Simulation summary

| crystal | symmetry | system | method | result | observed |
|---|---|---|---|---|---|
| hexagonal dysprosium hydroxide | - | n-type carriers | r2SCAN + spin-orbit coupling | 600 K Seebeck coefficient when doped to 1e+18 carriers per cubic centimeter -513 μV/K; 600 K Seebeck coefficient when doped to 1e+19 carriers per cubic centimeter -317 μV/K; 600 K Seebeck coefficient when doped to 1e+20 carriers per cubic centimeter -139 μV/K; 600 K Seebeck coefficient when doped to 1e+21 carriers per cubic centimeter -37 μV/K | - |
| BaBi2Mo4O16 | C2/c | - | DFT (r2SCAN) | absolute value of the nuclear quadrupole coupling constant of bismuth 83.3 MHz; highest ν_NQR(Bi) 12.8 MHz | - |
| Na3LaH2O2 | I4/mmm | - | r2SCAN+U ΔSCF, scaled to measurement | predicted lowest Ce³⁺ 4f → 5d excitation energy 2.25 eV | - |
| TiPH | P-6m2 | - | DFT (r2SCAN) | cell volume per atom 11 Å³ per atom | - |
| ZnGa4As4S(01-120) surface | R3m | ZnGa4As4S termination above ZnGa4As4S, from the bulk band edges | hybrid DFT (HSE06) | conduction band minimum below the vacuum level 3.9 eV | - |
| Tl2GeTe5 | P4/mbm | - | r2SCAN+rVV10 | shear modulus μ 12.5 GPa; E 32.4 GPa; ν 0.30; D_calc 7.19 g/cm³; incompressibility K 26.0 GPa; universal anisotropy index A^U 0.64 | density = 7.34 g/cm³ (tetragonal, X-ray density) |
| BaSrTi2O6(110) [perovskite (100)]/BiI3(01-12) | - | - | r2SCAN+rVV10 with HSE06 band edges | VBM of BaSrTi2O6 relative to BiI3 -1.73 eV | - |
| ordered In0.4Ga0.4Al0.2P | R3m | - | sX-LDA | computed bandgap 1.3 eV | - |
| Ti5CuGa4 | P4/mmm | - | DFT (r2SCAN) | n(Ti 3d) per atom summed over filled states 3.0; centroid of the occupied Ti 3d PDOS (EF = 0) -1.57 eV; n(Cu 3d) per atom summed over filled states 9.6; centroid of the occupied Cu 3d PDOS (EF = 0) -3.41 eV; n(Ga 4s) per atom summed over filled states 1.1; centroid of the occupied Ga 4s PDOS (EF = 0) -7.02 eV | - |
| lithium orthogermanate | Cmcm | 300 K | DFT (r2SCAN) | cubic anharmonic force as a percentage of the harmonic force at classical thermal displacements 20; four-phonon scattering as a percentage of all scattering of heat-carrying phonons 5; percentage contribution of tunneling to thermal conductivity 6 | - |
| ZnInAlTe3Se | P1 | - | r2SCAN+rVV10 | C45 -0.1 GPa; C46 -0.2 GPa; C56 0.2 GPa | - |
| Mg2Ni3O8 | C2/m | - | r2SCAN+U | energy above the convex hull 74 meV atom⁻¹; D_calc 4.68 g/cm³ | - |
| In2Al4P3As3 | P3m1 | +2% (0001) biaxial strain | hybrid DFT (HSE06) | wavenumber of the lowest-lying optical phonon at the Brillouin zone centre (negative if imaginary) 39.73 cm-1 | - |
| ordered Cd0.5Zn0.5S | P3m1 | - | DFT-PBEsol | cell volume per atom 22 Å³ per atom | - |
| NaBiO3(0001)/rhombohedral Ga2O3(01-12) | - | - | r2SCAN+rVV10 with HSE06 band edges | VBM of NaBiO3 relative to Ga2O3 -0.764 eV; CBM of NaBiO3 relative to Ga2O3 -2.76 eV | - |
| tetragonal Ruddlesden-Popper Sr3Hf2O7 | I4/mmm | holes | r2SCAN + spin-orbit coupling | 900 K Seebeck coefficient when doped to 1e+18 carriers per cubic centimeter 832 μV/K; 900 K Seebeck coefficient when doped to 1e+19 carriers per cubic centimeter 633 μV/K; 900 K Seebeck coefficient when doped to 1e+20 carriers per cubic centimeter 436 μV/K; 900 K Seebeck coefficient when doped to 1e+21 carriers per cubic centimeter 246 μV/K | - |